Simulation summary

We ran r2SCAN on FeAuAl₂ (P4/mmm, tetragonal) and found that its mean Bader charge (Fe) is -0.76 e, its mean Bader charge (Au) is -2.41 e and its mean Bader charge (Al) is 1.58 e. When MgZn₃Al₃ (P6₃/m, hexagonal) is calculated with r2SCAN, the mean Bader charge (Mg) is 1.57 e, the mean Bader charge (Zn) is -0.82 e and the mean Bader charge (Al) is 0.30 e. We ran r2SCAN+rVV10 on Tl₂Cd₃Br₈ (C2/m, monoclinic) and found that its mean Bader charge (Tl) is 0.71 e, its mean Bader charge (Cd) is 1.09 e and its mean Bader charge (Br) is -0.59 e. We ran r2SCAN+rVV10 on TaPtTe₅ (Cmcm, orthorhombic) and found that its mean Bader charge (Pt) is -0.48 e, its mean Bader charge (Ta) is 1.40 e and its mean Bader charge (Te) is -0.18 e. When Ta3WMn8 (P1) is calculated with r2SCAN, the mean Bader charge (Ta) is 0.74 e, the mean Bader charge (W) is -0.28 e and the mean Bader charge (Mn) is -0.24 e. When Hf₂Fe₃Ge (P6₃/mmc, hexagonal) is calculated with r2SCAN, the mean Bader charge (Hf) is 1.35 e, the mean Bader charge (Fe) is -0.56 e and the mean Bader charge (Ge) is -1.00 e. We ran r2SCAN on NiPt5 (C2/m) and found that its mean Bader charge (Ni) is 0.58 e and its mean Bader charge (Pt) is -0.12 e. When CrPSe2S2 (C2/m) is calculated with r2SCAN+rVV10, the mean Bader charge (Cr) is 1.34 e, the mean Bader charge (P) is 0.90 e, the mean Bader charge (Se) is -0.39 e and the mean Bader charge (S) is -0.73 e. We ran r2SCAN on ordered Mg₀.₂Cd₀.₈O (I4/mmm, tetragonal) and found that its mean Bader charge (Mg) is 1.75 e, its mean Bader charge (Cd) is 1.25 e and its mean Bader charge (O) is -1.35 e. We ran r2SCAN on ScIrSi (Pnma) and found that its mean Bader charge (Sc) is 1.63 e, its mean Bader charge (Ir) is -1.98 e and its mean Bader charge (Si) is 0.35 e. When Sc₂Fe₁₇C₂ (C2/m, monoclinic) is calculated with r2SCAN, the mean Bader charge (Sc) is 1.67 e, the mean Bader charge (Fe) is -0.03 e and the mean Bader charge (C) is -1.45 e. We ran r2SCAN on Ir₂NbGa (P4/mmm, tetragonal) and found that its mean Bader charge (Ir) is -1.07 e, its mean Bader charge (Nb) is 1.33 e and its mean Bader charge (Ga) is 0.80 e. We ran r2SCAN on Co₂AuSn₄ (R3̄m, rhombohedral) and found that its mean Bader charge (Co) is -0.43 e, its mean Bader charge (Au) is -0.78 e and its mean Bader charge (Sn) is 0.41 e. We ran r2SCAN+rVV10 on Cs2Ce2TeS3 (P3m1) and found that its mean Bader charge (Cs) is 0.77 e, its mean Bader charge (Ce) is 1.84 e, its mean Bader charge (Te) is -1.19 e and its mean Bader charge (S) is -1.35 e. When ScCrPd6 (P4/mmm) is calculated with r2SCAN, the mean Bader charge (Sc) is 1.67 e, the mean Bader charge (Cr) is 1.00 e and the mean Bader charge (Pd) is -0.45 e. We ran r2SCAN+rVV10 on La8Sb3PTe4 (R-3m) and found that its mean Bader charge (La) is 1.57 e, its mean Bader charge (Sb) is -1.70 e, its mean Bader charge (P) is -1.90 e and its mean Bader charge (Te) is -1.38 e. We ran r2SCAN on TiNiB (Cmcm, orthorhombic) and found that its mean Bader charge (Ti) is 1.52 e, its mean Bader charge (Ni) is -0.55 e and its mean Bader charge (B) is -0.97 e. When AgNiRuF6 (P-31c) is calculated with r2SCAN+U, the mean Bader charge (Ag) is 0.86 e, the mean Bader charge (Ni) is 1.49 e, the mean Bader charge (Ru) is 1.79 e and the mean Bader charge (F) is -0.69 e. We ran r2SCAN+rVV10 on FrCeSe₂ (R3̄m, rhombohedral) and found that its mean Bader charge (Fr) is 0.78 e, its mean Bader charge (Ce) is 1.82 e and its mean Bader charge (Se) is -1.30 e. We ran r2SCAN+rVV10 on RbAgCmTe₃ (Cmcm, orthorhombic) and found that its mean Bader charge (Rb) is 0.79 e, its mean Bader charge (Ag) is 0.02 e, its mean Bader charge (Cm) is 1.60 e and its mean Bader charge (Te) is -0.80 e. When Ba₆CmO₈ (Fm3̄m, cubic) is calculated with r2SCAN, the mean Bader charge (Ba) is 1.51 e, the mean Bader charge (Cm) is 2.19 e and the mean Bader charge (O) is -1.41 e. When SrLaNiTaO₆ (Cm, monoclinic) is calculated with r2SCAN+U, the mean Bader charge (Sr) is 1.63 e, the mean Bader charge (La) is 2.16 e, the mean Bader charge (Ni) is 1.34 e, the mean Bader charge (Ta) is 2.95 e and the mean Bader charge (O) is -1.35 e. We ran r2SCAN on CuCrS₂ (copper chromium disulfide) (P3m1, trigonal) and found that its mean Bader charge (Cu) is 0.59 e, its mean Bader charge (Cr) is 1.39 e and its mean Bader charge (S) is -0.99 e. When RhPd₂Bi₄ (C2/m, monoclinic) is calculated with r2SCAN, the mean Bader charge (Rh) is -0.51 e, the mean Bader charge (Pd) is -0.48 e and the mean Bader charge (Bi) is 0.37 e. We ran r2SCAN+rVV10 on CsEuBrCl₂ (P4/mbm, tetragonal) and found that its mean Bader charge (Cs) is 0.87 e, its mean Bader charge (Eu) is 1.56 e, its mean Bader charge (Br) is -0.80 e and its mean Bader charge (Cl) is -0.82 e. We ran r2SCAN on Zr₇In₃N₂ (Cmmm, orthorhombic) and found that its mean Bader charge (Zr) is 1.13 e, its mean Bader charge (In) is -1.28 e and its mean Bader charge (N) is -2.03 e. We ran r2SCAN on Sc₆GeSi₂Se₃ (C2/m, monoclinic) and found that its mean Bader charge (Sc) is 1.62 e, its mean Bader charge (Ge) is -1.82 e, its mean Bader charge (Si) is -1.85 e and its mean Bader charge (Se) is -1.40 e. We ran r2SCAN+rVV10 on beta-CsSb (P21/c) and found that its mean Bader charge (Cs) is 0.70 e and its mean Bader charge (Sb) is -0.70 e. When Ba2CeCo2O6 (C2/m) is calculated with r2SCAN+U, the mean Bader charge (Ba) is 1.57 e, the mean Bader charge (Ce) is 2.36 e, the mean Bader charge (Co) is 1.16 e and the mean Bader charge (O) is -1.30 e. When C8H15NO6 (P1) is calculated with r2SCAN+rVV10, the mean Bader charge (C) is 0.69 e, the mean Bader charge (H) is 0.21 e, the mean Bader charge (O) is -1.24 e and the mean Bader charge (N) is -1.15 e. We ran r2SCAN+rVV10 on Ca3EuBr8 (R-3m) and found that its mean Bader charge (Ca) is 1.57 e, its mean Bader charge (Eu) is 1.51 e and its mean Bader charge (Br) is -0.78 e. We ran r2SCAN+rVV10 on Cs₆CdBr₈ (Fm3̄m, cubic) and found that its mean Bader charge (Cs) is 0.84 e, its mean Bader charge (Cd) is 1.11 e and its mean Bader charge (Br) is -0.77 e.